compound & symmetry & theory & cell volume [Å³] & number of atoms in the cell \\
\hline
In6HgTe4 & P-1 & MACE-MPA-0 (machine-learned potential) & 360.6 & 11 \\